Calculated properties

Task: estimate the GGA-PBEsol result for cubic PtTi$_{7}$ (space group Fm-3m, No. 225).
Answer: unit cell volume 517.8 Å³ and number of atoms in the cell 32

Task: estimate the PET-OMat-S (machine-learned potential) result for perovskite-type RbNbO$_{3}$ (space group Amm2, No. 38).
Answer: conventional cell volume 147.0 Å³ and number of atoms in the cell 10

Task: estimate the r²SCAN result for orthorhombic V$_{6}$CrSi (space group Amm2, No. 38).
Answer: cell volume (Z = 2) 204.0 Å³

Q: What does r²SCAN give for Sr2Mg3O5 (space group C2/m)?
A: The conventional cell volume (20 atoms) is 248.4 Å³ and the volume per atom is 12.42 Å³.

Task: estimate the PBE+U result for Cs3CuCrO4 (space group Amm2).
Answer: volume of the conventional unit cell 792.7 Å³, number of atoms in the cell 36 and volume per atom 22.02 Å³

Task: estimate the GGA-PBE result for monoclinic InAlO$_{3}$ (space group C2/m, No. 12).
Answer: cell volume V 244.0 Å³ and number of formula units Z 4

Q: What does GGA-PBEsol give for cubic NaTlCl$_{3}$ (space group Fm-3m, No. 225)?
A: The unit cell volume is 1300 Å³, the number of formula units Z is 8 and the volume per atom is 32.50 Å³.

Q: What does r²SCAN give for hexagonal Nb$_{2}$Ni$_{3}$Ge (space group P6$_{3}$/mmc, No. 194)?
A: The volume of the unit cell is 159.7 Å³ and the number of formula units Z is 2.

Q: What does r²SCAN give for Y5RuRh4 (space group P4/mmm)?
A: The unit cell volume is 198.5 Å³, the number of atoms in the cell is 10 and the volume per atom is 19.85 Å³.

Task: estimate the r2SCAN+rVV10 result for tetragonal PmTaBr$_{8}$ (space group P4/mmm, No. 123).
Answer: unit cell volume (Z = 2) 744.0 Å³ and volume per atom 37.20 Å³

Task: estimate the r²SCAN result for orthorhombic Zr$_{10}$Al$_{3}$Sb$_{3}$ (space group Fmm2, No. 42).
Answer: cell volume 1386 Å³ and number of atoms in the cell 64

Q: What does r²SCAN give for tetragonal BaCu$_{2}$S$_{2}$ (space group I4/mmm, No. 139)?
A: The unit-cell volume (Z = 2) is 190.6 Å³.

Task: estimate the DFT-LDA result for MgGeP2 (space group I-42d).
Answer: conventional cell volume (Z = 4) 343.5 Å³

Q: What does DFT-LDA give for monoclinic Sb$_{4}$PO$_{4}$Cl (space group C2/m, No. 12)?
A: The unit cell volume is 334.0 Å³, the number of atoms in the cell is 20 and the volume per atom is 16.70 Å³.

Q: What does GGA-PBEsol give for orthorhombic Mg$_{5}$ZnCdSe$_{7}$ (space group Imm2, No. 44)?
A: The cell volume (28 atoms) is 568.6 Å³ and the volume per atom is 20.31 Å³.

Q: What does SevenNet-0 (machine-learned potential) give for PbPtF6 (space group R-3m)?
A: The unit-cell volume (hexagonal axes, Z = 3) is 342.3 Å³.